First-principles data

CGeSc2Y in P4/mmm | r2SCAN | rigidity modulus: 79.5 GPa | E: 189 GPa | Poisson ratio: 0.19 | crystal density: 4.58 g/cm³ | bulk modulus −V(∂P/∂V): 101 GPa | elastic anisotropy index Aᵁ: 0.21
F15Sn2Ti2 in P1 | r2SCAN+U+rVV10 | rigidity modulus: 13 GPa | E: 30 GPa
La4PdRu2 in Fdd2 | r2SCAN | rigidity modulus: 18.2 GPa | E: 48.5 GPa | Poisson ratio: 0.34 | crystal density: 7.73 g/cm³ | bulk modulus −V(∂P/∂V): 49.0 GPa | elastic anisotropy index Aᵁ: 0.66
In2Li3O12P3 in R-3 | r2SCAN | rigidity modulus: 46.6 GPa | E: 120 GPa | Poisson ratio: 0.29 | crystal density: 3.63 g/cm³ | bulk modulus −V(∂P/∂V): 94.0 GPa | elastic anisotropy index Aᵁ: 0.26; vs experimental value: density 3.72 g/cm³ (hexagonal low-temperature modification, single crystal, calculated from lattice parameters)
Ga3Ge2La2 in C2/m | r2SCAN | rigidity modulus: 36.5 GPa | E: 93.1 GPa | Poisson ratio: 0.28 | crystal density: 6.53 g/cm³ | bulk modulus −V(∂P/∂V): 68.6 GPa | elastic anisotropy index Aᵁ: 0.78
Li6CuB4O10 in P-1 | r2SCAN | rigidity modulus: 35.3 GPa | E: 90.1 GPa | Poisson ratio: 0.28 | crystal density: 2.58 g/cm³ | bulk modulus −V(∂P/∂V): 53.6 GPa | elastic anisotropy index Aᵁ: 4.1
Ir7Ni2Rh3W4 in Pm | r2SCAN | rigidity modulus: 160 GPa | E: 414 GPa
NiO4SrY in I4mm | r2SCAN+U | rigidity modulus: 86.4 GPa | E: 218 GPa | Poisson ratio: 0.26 | crystal density: 5.85 g/cm³ | bulk modulus −V(∂P/∂V): 153 GPa | elastic anisotropy index Aᵁ: 0.18
AlAsSeZn in R3m | r2SCAN | rigidity modulus: 38 GPa | E: 95 GPa
S2Se2SnZr in Pmn2_1 | r2SCAN+rVV10 | rigidity modulus: 18.8 GPa | E: 47.3 GPa | Poisson ratio: 0.26 | crystal density: 4.79 g/cm³ | bulk modulus −V(∂P/∂V): 25.3 GPa | elastic anisotropy index Aᵁ: 4.4
Hf8In4N5 in P-6m2 | r2SCAN | rigidity modulus: 98 GPa | E: 243 GPa
Cs3BiSe3 in P213 | r2SCAN+rVV10 | rigidity modulus: 5.9 GPa | E: 15.3 GPa | Poisson ratio: 0.29 | crystal density: 4.79 g/cm³ | bulk modulus −V(∂P/∂V): 12.2 GPa | elastic anisotropy index Aᵁ: 0.16